Calculated properties

a-HfSiO4, Zr(Si); hybrid DFT (HSE06) (remark: this method missed its lab check; a learned potential made the glass); standard deviation over sites of the vertical level above valence band (charge +1 to 0) 0.47 eV
a-ZrO2, Pt(i); hybrid DFT (HSE06) (remark: this method missed its lab check; a learned potential made the glass); standard deviation over sites of the vertical level above valence band (charge +3 to +2) 0.31 eV; standard deviation over sites of the vertical level above valence band (charge +2 to +1) 0.25 eV; standard deviation over sites of the vertical level above valence band (charge +1 to +2) 0.88 eV; standard deviation over sites of the vertical level above valence band (charge +1 to 0) 0.38 eV; standard deviation over sites of the vertical level above valence band (charge 0 to +1) 0.24 eV
amorphous TiO2, interstitial Cl; hybrid DFT (HSE06) (remark: this method missed its lab check; a learned potential made the glass; only 3 of 6 sites gave a value); standard deviation over sites of the vertical level above valence band (charge -1 to 0) 0.19 eV
amorphous La2Si2O7, O vacancy; hybrid DFT (HSE06) (remark: this method missed its lab check; a learned potential made the glass; only 2 of 6 sites gave a value); standard deviation over sites of the vertical level above valence band (charge -1 to -2) 0.05 eV
a-Ta2O5, Be(Ta); hybrid DFT (HSE06) (remark: this method missed its lab check; a learned potential made the glass); standard deviation over sites of the vertical level above valence band (charge -2 to -3) 0.33 eV
amorphous HfAl2O5, In on Al's site; hybrid DFT (HSE06) (remark: this method missed its lab check; a learned potential made the glass); standard deviation over sites of the vertical level above valence band (charge -1 to 0) 0.46 eV; standard deviation over sites of the vertical level above valence band (charge -1 to -2) 0.47 eV; standard deviation over sites of the vertical level above valence band (charge -2 to -1) 0.39 eV
a-Ga2O3, Cu(i); hybrid DFT (HSE06) (remark: this method missed its lab check; a learned potential made the glass); standard deviation over sites of the vertical level above valence band (charge +2 to +1) 0.37 eV; standard deviation over sites of the vertical level above valence band (charge +1 to +2) 0.31 eV; standard deviation over sites of the vertical level above valence band (charge -1 to 0) 0.55 eV
a-SrTiO3, In(Ti); hybrid DFT (HSE06) (remark: this method missed its lab check; a learned potential made the glass; only 3 of 6 sites gave a value); standard deviation over sites of the vertical level above valence band (charge -2 to -1) 0.94 eV
a-SiN1.333, Hf(Si); hybrid DFT (HSE06) (remark: this method missed its lab check in oxides; a learned potential made the glass; only 3 of 6 sites gave a value); standard deviation over sites of the vertical level above valence band (charge +1 to 0) 0.23 eV
amorphous ZnSnO3, C on O's site; hybrid DFT (HSE06) (remark: this method missed its lab check; a learned potential made the glass); standard deviation over sites of the vertical level above valence band (charge 0 to +1) 0.30 eV; standard deviation over sites of the vertical level above valence band (charge -2 to -1) 0.23 eV
a-Si4N2O5, Vac(N); hybrid DFT (HSE06) (remark: this method missed its lab check in oxides; a learned potential made the glass; HSE06 spreads holes too much in silica; only 2 of 6 sites gave a value); standard deviation over sites of the vertical level above valence band (charge +1 to 0) 0.97 eV
a-La2Hf2O7, S(O); hybrid DFT (HSE06) (remark: this method missed its lab check; a learned potential made the glass; often inside a band); standard deviation over sites of the vertical level above valence band (charge +1 to +2) 0.35 eV
amorphous LaAlO3, Ga on La's site; hybrid DFT (HSE06) (remark: this method missed its lab check; a learned potential made the glass; only 3 of 6 sites gave a value); standard deviation over sites of the vertical level above valence band (charge +1 to 0) 0.20 eV
a-Zr2Al2O7, Br(i); hybrid DFT (HSE06) (remark: this method missed its lab check; a learned potential made the glass); standard deviation over sites of the vertical level above valence band (charge +1 to 0) 0.40 eV; standard deviation over sites of the vertical level above valence band (charge 0 to -1) 0.35 eV
a-TeO2, holes trapped by the film itself; hybrid DFT (HSE06) (remark: this method missed its lab check; a learned potential made the glass); standard deviation over sites of the vertical level above valence band (charge +2 to +1) 0.18 eV; standard deviation over sites of the vertical level above valence band (charge +1 to 0) 0.20 eV
a-AlN, Ag(i); hybrid DFT (HSE06) (remark: this method missed its lab check in oxides; a learned potential made the glass; only 3 of 6 sites gave a value; often inside a band); standard deviation over sites of the vertical level above valence band (charge +1 to +2) 0.43 eV